Calculated properties

Task: estimate the EAM (force field) result for Ti2AuNiAl2 in P-6m2.
Answer: conventional cell volume (Z = 1) 100.6 Å³

Task: estimate the r2SCAN+rVV10 result for Sr2CuO4 in I4/mmm.
Answer: conventional cell volume (14 atoms) 179.6 Å³

Task: estimate the MACE-MPA-0 (machine-learned potential) result for InGa2 in C2/m.
Answer: conventional cell volume 130.7 Å³ and number of atoms in the cell 6

Q: What does r2SCAN meta-GGA give for ZrVGe in P4/nmm?
A: The conventional cell volume (6 atoms) is 101.1 Å³ and the volume per atom is 16.85 Å³.